{"compound": "tetragonal Pd2Cu2InSn", "space_group": "I4mm", "method": "MACE-MPA-0 (machine-learned potential)", "min. optical phonon freq. at Γ (imag. as negative) [cm-1]": 66.53}
{"compound": "rhombohedral HfSeH2", "space_group": "R3m", "system": "-0.75% (0001) biaxial strain", "method": "MACE-MPA-0 (machine-learned potential)", "min. optical phonon freq. at Γ (imag. as negative) [cm-1]": 149.6}
{"compound": "hexagonal CaYB4", "space_group": "P6/mmm", "method": "HSEsol+SOC", "min. optical phonon freq. at Γ (imag. as negative) [cm-1]": 188.0}
{"compound": "Li2InGaSeTe3", "space_group": "P1", "system": "at 6 GPa", "method": "HSE06", "min. optical phonon freq. at Γ (imag. as negative) [cm-1]": 44.56}
{"compound": "hexagonal BaIn5", "space_group": "P6/mmm", "method": "PBEsol", "min. optical phonon freq. at Γ (imag. as negative) [cm-1]": 37.92, "e-ph resistivity at 300 K (I ∥ ab) [μΩ·cm]": 28.10, "c-axis resistivity due to electron-phonon scattering at 300 K [μΩ·cm]": 103.3, "electron-phonon coupling constant λ": 0.957, "electronic MFP λe (T = 300 K) [nm]": 4.331}
{"compound": "In4Al4PAs7", "space_group": "R3m", "method": "PET-MAD-S 1.6 (machine-learned potential)", "min. optical phonon freq. at Γ (imag. as negative) [cm-1]": 26.57}
{"compound": "tetragonal ordered In0.5Al0.5As0.25Sb0.75", "space_group": "P-4m2", "method": "LDA", "min. optical phonon freq. at Γ (imag. as negative) [cm-1]": 35.24}
{"compound": "orthorhombic W3Ge2Si4", "space_group": "C222", "method": "SevenNet-l3i5 (machine-learned potential)", "min. optical phonon freq. at Γ (imag. as negative) [cm-1]": 78.96}